Calculated properties

crystal & space group & functional & remark & result \\
\hline
α-CTa2 & - & PET-OMat-S (machine-learned potential) & - & cell volume V 41.81 Å³; number of atoms in the cell 3 \\
CaZrN2 & Imma & DFT (r2SCAN) & - & cell volume V (32 atoms) 419.6 Å³; volume per atom 13.11 Å³ \\
trigonal lanthanum silver cadmium arsenide (LaAgCdAs2) & P3m1 & r2SCAN+rVV10 & - & cell volume V 119.8 Å³; number of formula units Z 1 \\
zinc-blende CdTe & F-43m & DFT (r2SCAN) & - & cell volume V 282.0 Å³; number of atoms in the cell 8 \\
tetragonal calcium platinum phosphide (CaPt3P) & I4mm & rev-vdW-DF2 & - & cell volume V 174.9 Å³; number of formula units Z 2; volume per atom 17.49 Å³ \\
trigonal Nd2TeS2 & P-3m1 & HSE06+D3 & - & cell volume V (Z = 1) 138.1 Å³ \\
γ′-Fe4N & - & r2SCANh & - & cell volume V (5 atoms) 54.95 Å³ \\
tetragonal cesium iron oxide (CsFeO2) & P41212 & PBE+U & - & cell volume V (16 atoms) 309.3 Å³ \\
cubic calcium tin telluride (Ca3SnTe4) & Pm-3m & r2SCAN+rVV10 & - & cell volume V (Z = 1) 255.0 Å³; volume per atom 31.88 Å³ \\
triclinic CdKGeAs2 & P-1 & DFT (r2SCAN) & - & cell volume V (20 atoms) 534.8 Å³; volume per atom 26.74 Å³ \\
monoclinic ZnSiO3 & C2/m & MACE-MPA-0 (machine-learned potential) & doubtful: it relaxed to a cell whose proportions differ from the given one's by over 8% & cell volume V 277.2 Å³; number of atoms in the cell 20 \\
TaFeGe & P-62m & DFT-PBEsol & - & cell volume V (9 atoms) 123.4 Å³ \\
rhombohedral magnesium cadmium oxide (Mg6CdO7) & R-3m & PET-MAD-S 1.6 (machine-learned potential) & - & cell volume V (hexagonal axes, 42 atoms) 412.0 Å³ \\
CaPbSeO6 & P312 & DFT (LDA) & - & cell volume V 114.5 Å³; number of atoms in the cell 9 \\
fluorite ZrO2 & - & MS2 & - & cell volume V 130.6 Å³; number of atoms in the cell 12 \\
Sr2SnPbO6 & P4mm & DFT (LDA) & - & cell volume V 143.4 Å³; number of formula units Z 1; volume per atom 14.34 Å³ \\